| compound | space group | method | result |
|---|---|---|---|
| ZnTe | - | Stillinger-Weber (force field) | cell volume 227.1 Å³; number of atoms in the cell 8 |
| Zn3SiAl | #186 | r2SCAN meta-GGA | cell volume 148.5 Å³; number of atoms in the cell 10; volume per atom 14.85 Å³ |
| NiCuGa6 | #65 | r2SCAN meta-GGA | cell volume (Z = 2) 257.3 Å³ |
| tetragonal gamma-LiAlO2 | - | MACE-MPA-0 (machine-learned potential) | cell volume (16 atoms) 174.9 Å³ |
| Y4CoNi3Ga8 | #8 | DFT (PBEsol) | cell volume 535.4 Å³; number of atoms in the cell 32 |
| TaSbS5 | #107 | SevenNet-0 (machine-learned potential) | cell volume (14 atoms) 491.2 Å³; volume per atom 35.08 Å³ |
| C12H4F4Br2O2 | #2 | optPBE-vdW | cell volume (Z = 1) 316.0 Å³ |
| ScZrCN | #160 | r2SCAN meta-GGA | cell volume (hexagonal axes) 148.3 Å³; number of formula units Z 3 |
| fcc Nb | - | GFN1-xTB (tight binding) | cell volume (4 atoms) 76.72 Å³ |
| Ca4In3Ge4 | C2/m | r2SCAN meta-GGA | cell volume (Z = 2) 536.8 Å³ |
| ordered Al0.75Ga0.25P | #215 | DFT (PBEsol) | cell volume (8 atoms) 163.1 Å³ |
| Na3Ca2NbS6 | C2/m | r2SCAN meta-GGA | cell volume (Z = 2) 519.8 Å³; volume per atom 21.66 Å³ |
| Au | - | DFT (PBEsol) | cell volume (4 atoms) 67.99 Å³ |
| ordered Mg0.6Zn0.4S | #12 | DFT (PBEsol) | cell volume (20 atoms) 335.3 Å³ |
| TiTaW2C4 | R-3m | r2SCAN meta-GGA | cell volume (hexagonal axes, Z = 3) 251.3 Å³ |
| ordered Nb0.75Ta0.25 | #225 | HSE06 hybrid DFT | cell volume (16 atoms) 286.1 Å³ |
| AlV(P2O7)2 | #4 | PBE0 | cell volume 490.0 Å³; number of atoms in the cell 40 |
| Rb3CaPb2Cl9 | #164 | r2SCAN+rVV10 | cell volume 506.1 Å³; number of atoms in the cell 15 |
| cubic Sc2O3 | #206 | vdW-DF2 | cell volume (Z = 16) 1006 Å³; volume per atom 12.57 Å³ |
| Ca3LaGa4 | #123 | r2SCAN meta-GGA | cell volume 200.2 Å³; number of formula units Z 1; volume per atom 25.03 Å³ |
| CsRbPbBrI3 | #44 | DFT (PBEsol) | cell volume 676.7 Å³; number of atoms in the cell 14 |
| BaZnSi | P63/mmc | r2SCAN meta-GGA | cell volume (6 atoms) 161.9 Å³; volume per atom 26.98 Å³ |
| B2 TiRu | - | rSCAN | cell volume 28.82 Å³; number of formula units Z 1; volume per atom 14.41 Å³ |
| PbSnSe2 | #8 | rVV10 | cell volume (Z = 2) 242.6 Å³ |